DFT results

crystal	space group	theory	result
B2CoFe2Mn	No. 8	SevenNet-0 (machine-learned potential)	conventional cell volume 106.7 Å³; number of atoms in the cell 12; volume per atom 8.888 Å³
Au5Pt	No. 65	SevenNet-l3i5 (machine-learned potential)	conventional cell volume 211.7 Å³; number of formula units Z 2
NiSi	No. 59	DFT-r2SCAN	conventional cell volume (Z = 2) 44.85 Å³
CsF6HHf	No. 1	HSE12	conventional cell volume (Z = 1) 181.5 Å³
rock-salt PbS	-	PET-OMat-S (machine-learned potential)	conventional cell volume (8 atoms) 216.4 Å³
GeHfO8Zr2	No. 82	DFT-PBEsol	conventional cell volume 259.5 Å³; number of formula units Z 2; volume per atom 10.81 Å³
B5CN	C2	DFT-r2SCAN	conventional cell volume 195.2 Å³; number of atoms in the cell 28; volume per atom 6.970 Å³
RhSiTi	No. 62	PET-OMat-S (machine-learned potential)	conventional cell volume 174.7 Å³; number of formula units Z 4
Cu3Li3Mn7P7	No. 8	DFT-r2SCAN	conventional cell volume 652.4 Å³; number of atoms in the cell 40
GeHfO8Si2	No. 10	MACE-MPA-0+D3(BJ) (machine-learned potential)	conventional cell volume (12 atoms) 112.1 Å³
NbSe5Ta	No. 74	MACE-MPA-0 (machine-learned potential)	conventional cell volume (28 atoms) 792.1 Å³; volume per atom 28.29 Å³
Be8Os3Ti	No. 156	DFT-r2SCAN	conventional cell volume 116.5 Å³; number of atoms in the cell 12
Ca3MnN4	No. 62	DFT-r2SCAN	conventional cell volume 427.8 Å³; number of formula units Z 4
N5Si3Y	No. 19	DFT-r2SCAN	conventional cell volume 407.2 Å³; number of atoms in the cell 36; volume per atom 11.31 Å³
BaV2O4(SeO3)2·H2O	No. 14	DFT-r2SCAN	conventional cell volume (Z = 4) 1000 Å³
C16H2O6N16Se18S2	P-1	r²SCAN+D4	conventional cell volume 1070 Å³; number of atoms in the cell 60
Mg2Rh3Ti	No. 65	DFT-r2SCAN	conventional cell volume (Z = 4) 350.9 Å³
Sn2(BF4)Cl3	P31m	vdW-DF2	conventional cell volume (10 atoms) 207.1 Å³
cubic perovskite CaMnO3	-	r²SCAN+U	conventional cell volume (5 atoms) 51.80 Å³
CrMgO4	No. 141	DFT-PBEsol	conventional cell volume 268.5 Å³; number of atoms in the cell 24
NaCl-type NpSe	-	DFT (LDA)	conventional cell volume (Z = 4) 177.3 Å³
Al3As4Ga5Sb4	No. 38	PET-OMat-S (machine-learned potential)	conventional cell volume (32 atoms) 858.6 Å³
I6Li2Pd	No. 139	DFT (LDA)	conventional cell volume 571.3 Å³; number of atoms in the cell 18; volume per atom 31.74 Å³
Cd4HfSnO8	P2/m	SevenNet-l3i5 (machine-learned potential)	conventional cell volume (Z = 1) 186.5 Å³
GeN2OSi	No. 8	DFT-PBEsol	conventional cell volume (20 atoms) 256.5 Å³
PtS4Se2Zr2	No. 8	PET-MAD-S 1.6+D3(BJ) (machine-learned potential)	conventional cell volume 400.2 Å³; number of formula units Z 2
SeTa2	No. 129	BEEF-vdW	conventional cell volume (Z = 2) 118.9 Å³; volume per atom 19.82 Å³
MoO5P	No. 15	N12	conventional cell volume (Z = 4) 353.9 Å³
Mo3Ta2Ti	No. 123	PET-OMat-S (machine-learned potential)	conventional cell volume 99.20 Å³; number of atoms in the cell 6
SrAg3F6	Cmmm	HSEsol	conventional cell volume (Z = 2) 333.6 Å³
Hf2Si4Zn	No. 63	DFT-r2SCAN	conventional cell volume 444.9 Å³; number of atoms in the cell 28; volume per atom 15.89 Å³
NbS5V	No. 11	r²SCAN+D3(BJ)	conventional cell volume 304.3 Å³; number of formula units Z 2